First-principles data

Crystal  Symmetry  Method  Volume [Å³ per atom]
BaSrZrPdO6  F-43m  mBEEF  13.4
Tl2BaTe2  R-3m, No. 166  HSE06+D3  36.9